Computed values

Bi2SO6 (space group C2/c) by DFT (LDA) -> volume 13 Å^3/atom
Na2Ta4O11 (space group R-3c), (10-14) surface, ending in 2 O over Ta2O and, on the other side, ending in O over Na by DFT (r2SCAN) -> surface energy γ̄ (mean of top and bottom surfaces) 1.19 J/m^2, isotropic part of the mean tensile surface stress 1.7 N/m
monoclinic Ba3Ca2Si2N6 (space group C2/c, monoclinic) by DFT (r2SCAN) -> average vibrational frequency of the barium atoms 100 1/cm, average vibrational frequency of the calcium atoms 216 1/cm, average vibrational frequency of the silicon atoms 492 1/cm, average vibrational frequency of the nitrogen atoms 466 1/cm
rhombohedral Sr3Bi2 (tristrontium dibismuthide) (space group R-3, rhombohedral) by DFT-PBEsol -> formation enthalpy -0.9 eV/atom
tetragonal TiPdIn2 (space group P4/mmm, tetragonal) by DFT (r2SCAN) -> shortest Pd–In distance 2.82 Å, shortest Ti–In distance 2.98 Å
tetragonal Cs2BaI2Cl2 (space group I4/mmm, tetragonal) by r2SCAN with spin–orbit coupling -> valence-band spin splitting Δv 0.00 meV, valence-band spin-splitting coefficient α 0.00 eV Å, spin splitting of the conduction band 0.00 meV, conduction-band spin-splitting coefficient α 0.00 eV Å
tetragonal CsNaHgSe2 (space group I-4m2, tetragonal) by PET-OMat-S+D3(BJ) (machine-learned potential) -> formation enthalpy -0.9 eV/atom
tetragonal Rb2HgSnTe4 (space group I-42m, tetragonal) by HSE06 with spin–orbit coupling -> carrier concentration n = p in the undoped material at 600 K 2.2e+15 cm⁻³, carrier concentration n = p in the undoped material at 900 K 1.2e+17 cm⁻³
tetragonal MgRuNbO6 (space group P4_2nm, tetragonal) by DFT (r2SCAN) -> maximum spin moment within an atomic sphere 1.52 μB, energy of the lowest competing magnetic order relative to the lowest altermagnetic order -40 meV per magnetic atom
tetragonal Sc2MnRh5B2 (space group P4/mbm, tetragonal) by DFT (r2SCAN) -> Sc 3d projected DOS at the Fermi level (states/eV per Sc atom) 0.27, Mn 3d projected DOS at the Fermi level (states/eV per Mn atom) 0.25, Rh 4d projected DOS at the Fermi level (states/eV per Rh atom) 0.35, B 2p projected DOS at the Fermi level (states/eV per B atom) 0.21
monoclinic Cu2Au8Ga (space group C2/m, monoclinic) by DFT (r2SCAN) -> unscreened intraband plasma energy 6.97 eV, lowest principal unscreened plasma frequency 6.77 eV, quasi-static Q_LSPR (−ε1/ε2) at 633 nm 1.4, solar absorptance of an opaque sample 24 %, luminous transmittance of a 10 nm thick film 40 %, width of the energy range where the principal components of Re ε differ in sign 0.00 eV
orthorhombic CrAs2 (chromium diarsenide) (space group Pnnm, orthorhombic) by DFT (r2SCAN) -> G 68.4 GPa, Young's modulus E 166 GPa, transverse contraction ratio 0.21, ρ_calc 6.30 g/cc, bulk modulus 93.5 GPa, A^U 0.52
MnPt3 (space group P63/mmc), (0001) surface, 9.0 Å film by TM (remark: doubtful: it includes the strain energy of another functional's geometry) -> surface energy per unit area 2.0 J/m^2
monoclinic Ba(IO3)2 (barium iodate) (space group C2/c, monoclinic) by DFT (r2SCAN) -> √⟨u²⟩ per Cartesian component for Ba at 298 K 0.112 Å, √⟨u²⟩ per Cartesian component for I at 298 K 0.111 Å, √⟨u²⟩ per Cartesian component for O at 298 K 0.139 Å
monoclinic HfVO4 (space group P2/c, monoclinic) by r2SCAN+U -> magnetic moment 0.0 μB/atom
tetragonal In4Sb3Se (space group I-42m, tetragonal) by r2SCAN+rVV10 (remark: metallic, and in good metals electrons carry most of the heat) -> r²SCAN Wiedemann-Franz electronic thermal conductivity κel at room temperature 11 W/m·K, B/G ratio 4.17, compressional wave velocity 3.18 km/s, transverse wave speed cT 1.36 km/s, average elastic wave velocity vm 1.53 km/s, Debye temperature 140 K, κ_min 0.31 W/m·K
rhombohedral Sm2Te (0001) surface (space group R-3m, rhombohedral) by the study of adsorption in HSE06+D4 (starting from r2SCAN's structures) -> energy of adsorption of oxygen from D4-corrected HSE06 -3.74 eV, energy of adsorption of sulfur from D4-corrected HSE06 -4.57 eV, difference in adsorption energies ΔE_ads(O) − ΔE_ads(S) from D4-corrected HSE06 0.832 eV
tetragonal BaEuCl2F2 (space group P4mm, tetragonal) by hybrid DFT (HSE06) -> calculated energy gap 3.2 eV
triclinic Ag3FeF8 (space group P1, triclinic) by r2SCAN+U -> volume 16 Å^3/atom
SrMgGe2O6 (space group C2/c), at 600 K by DFT (r2SCAN) -> intragranular κ_lat along the a axis (grain size 100 nm) 2.3 W/m·K, κL ∥ b (within one 100 nm grain) 2.1 W/m·K, κL along c in a single 100 nm grain 2.6 W/m·K
orthorhombic Pt2Cu3Au3 (space group Immm, orthorhombic) by DFT (r2SCAN) -> single-crystal elastic constant C11 196 GPa, single-crystal elastic constant C12 167 GPa, single-crystal elastic constant C13 166 GPa, single-crystal elastic constant C22 235 GPa, single-crystal elastic constant C23 151 GPa, single-crystal elastic constant C33 216 GPa
tetragonal Co2Al2S5 (space group I-4m2, tetragonal) by r2SCAN+rVV10 -> largest local moment 2.34 μB, magnetisation μ0M 0.00 T
K5InSe4 (space group P21/m), (001) surface by r2SCAN+rVV10 -> surface ionisation energy 3.2 eV
hexagonal Na2O2 (sodium peroxide) (space group P-62m, hexagonal), (10-10) slab, terminated by Na over 2 O, Na and Na2O2, from the bulk band edges by hybrid DFT (HSE06) -> surface ionisation energy 4.6 eV